Calculated properties

At the DFT-PBEsol level, Zr3MoV2Si3 (zirconium molybdenum vanadium silicide) (space group Amm2, orthorhombic) shows a volume of 16.2 Å³ per atom.
At the r2SCAN with HSE06 band edges level, O vacancy in PbAs2O6 (space group P-31m) (remark: further charges may be stable) shows a zero phonon line (electron capture at charge +1) of 2.03 eV, a relaxation energy (electron capture at charge +1) of 1.23 eV, a mean phonon energy (electron capture at charge +1) of 59 meV, a classical barrier to nonradiative capture (electron capture at charge +1) of 0.13 eV, an emission peak if radiative (electron capture at charge +1) of 0.80 eV and an emission width at 300 K (electron capture at charge +1) of 0.70 eV.
At the DFT-HSE06 level, Ba2SrCdTe4 (barium strontium cadmium telluride) (space group Imma, orthorhombic) (Imma order with 62% unlike pairs) shows a density of 5.354 g/cm³, a mean distance to the nearest neighbour of 3.284 Å, a lattice constant a of 9.471 Å, a lattice constant b of 13.60 Å and a lattice constant c of 9.486 Å.
According to DFT-r2SCAN, LaMg2Pd4Al intermetallic (space group R-3m, rhombohedral) has a mean Bader charge (La) of 1.52 e, a mean Bader charge (Mg) of 1.55 e, a mean Bader charge (Pd) of -1.57 e and a mean Bader charge (Al) of 1.67 e.
At the DFT-r2SCAN level, Sr3CaZn4 (space group P4/mmm) shows a width of hyperbolic range of 0.00 eV and a mean interband ε2 from 800 to 2500 nm of 24.
At the DFT-r2SCAN level, the (20-21) surface of Zr9Mo4B (space group P63/mmc) shows a surface energy of 2.11 J/m².
At the r2SCAN+rVV10 level, Na4Bi3VSe8 (sodium bismuth vanadium selenide) (space group R-3m, rhombohedral) shows a site moments (V) of 1.95 μB.
At the r2SCAN+rVV10 level, Cd2Rb2SbP (space group P-6m2, hexagonal) shows a states at Fermi level with spin-orbit coupling of 0.006 per eV per atom.
At the r2SCAN shifted to the HSE06 gap level, SrPtRhO6 (space group P312) shows a refractive index at long wavelengths of 3.69, an electronic permittivity of 13.6, a refractive index at 589 nm of 2.08, a birefringence at long wavelengths of 1.291, a birefringence at 589 nm of 0.463 and an onset of direct absorption at 1 per μm of 0.70 eV.
At the DFT-HSE06 level, a Te_{Se} center (next to 4 Cd) in ZnCd2S2Se (space group R3, rhombohedral) (1 in 4) shows a substitution energy of 0.76 eV.
According to r2SCAN+U+rVV10, Mn3Sb2O4I4 (space group Cmce, orthorhombic) has an energy above hull of 0.0 meV/atom, a density of 4.91 g/cm³ and a formation energy with spin-orbit coupling of -1.290 eV/atom.
According to DFT-r2SCAN, a Pd_{Zn}^{×} center (next to 1 Pd, 9 Zn and 2 Zr) in ZrPdZn11 intermetallic (space group P-1, triclinic) (26-atom cell) has a mean outward shift of the defect site's first shell of neighbours of -0.006 Å and a largest shift of a host atom of 0.102 Å.
According to r2SCAN+rVV10, Na2SrPuSe4 (space group P2/m) has an electron effective mass of 3.70 electron masses.
At the r2SCAN+rVV10 level, ScSiTe3 (space group P-31m, trigonal) shows a vibrational free energy (50 K) of 30 meV/atom, a vibrational free energy (100 K) of 24 meV/atom, a vibrational free energy (200 K) of 1 meV/atom, a vibrational free energy (298 K) of -33 meV/atom, a vibrational free energy (600 K) of -179 meV/atom and a vibrational free energy (1000 K) of -433 meV/atom.
At the DFT-r2SCAN level, K2MgI4 (space group Cmmm) shows a volume of 46.4 Å³ per atom.
According to DFT-HSE06, Li on Ga's site next to N on O's site in β-Ga2O3 (space group C2/m) (remark: Li_Ga–N_O(+5) has rearranged away from the named sites; the host may rearrange around Li_Ga–N_O(+5); Li_Ga–N_O(+5) may not be converged) has a net spin moment (charge +5) of 0 μB.
At the MACE-MPA-0 (machine-learned potential) level, Hf4AlCN4 (space group I4mm) (remark: without LO-TO splitting) shows a highest zone-center phonon of 574 cm⁻¹.
At the DFT-r2SCAN level, Fe2BaAsN2 (space group P21/m, monoclinic) shows a field gradient Vzz (As) of -8.73 ×10²¹ V/m², a field gradient's asymmetry (As) of 0.19, a quadrupole coupling size (As) of 65.7 MHz and a highest NQR line (As) of 33.0 MHz.
Measurements on Ta2O5 (phase not stated) find a refractive index of 2.27 (at 488 nm). According to G0W0+BSE, Ta2O5 (tantalum oxide) (space group P-1, triclinic) has a binding energy of the lowest direct exciton of 0.828 eV, an energy of the lowest bright exciton of 4.904 eV and a refractive index at 589 nm with excitons of 2.098.
According to DFT-r2SCAN, W2CaSi2C (space group P4/mmm, tetragonal) has a mean interband ε2 from 800 to 2500 nm of 21.
At the r2SCAN+U level, Sr4MnRe2O12 (strontium manganese rhenium oxide) (space group R-3m, rhombohedral) shows a formation energy of -2.63 eV per atom.
According to r2SCAN+rVV10, Cd3Ga2Cl8 (cadmium gallium chloride) (space group C2/m, monoclinic) has a mean Bader basin volume (Cd) of 15.8 Å³, a mean Bader basin volume (Ga) of 25.0 Å³ and a mean Bader basin volume (Cl) of 30.8 Å³.
At the HSE06+D3(BJ) level, Pt2TiS3Se3 (space group P3m1, trigonal) (-3% biaxial strain in the (0001) plane) (remark: doubtful) shows a theoretical band gap of 0.46 eV.
According to DFT-r2SCAN, GaSnSbO6 (space group P-31c) has a field gradient Vzz (Ga) of 1.59 ×10²¹ V/m², a field gradient's asymmetry (Ga) of 0.00, a quadrupole coupling size (Ga) of 6.56 MHz, a highest NQR line (Ga) of 3.28 MHz, a field gradient Vzz (Sn) of -0.50 ×10²¹ V/m² and a field gradient's asymmetry (Sn) of 0.00.